Compound, Symmetry, Theory, Unit cell volume [Å³], Number of formula units Z
K2PdAs2, Cmcm, PET-MAD-S 1.6 (machine-learned potential), 564.7, 4